crystal & symmetry & functional & result \\
\hline
Co$_6$MnTi & P4/mmm, no. 123 & GGA-PBEsol & net magnetic moment 0.27 μB per formula unit \\
GaInO$_3$ & R$\bar{3}$, no. 148 & r²SCAN & magnetic moment 0.00 μB/formula unit \\
MoCd$_7$Hg$_8$Te$_8$Se$_8$ & P1, no. 1 & r2SCAN+rVV10 & total magnetic moment 0.00 μB per formula unit \\
Pt$_{12}$FeMn$_3$ & P4/mmm, no. 123 & PW91 & total spin moment 17.00 μB per formula unit \\